DFT results

SnTe₅Y₅ (space group C2/m); r²SCAN+rVV10; nearest neighbours (Y–Sn) 3.02 Å; nearest neighbours (Y–Te) 3.03 Å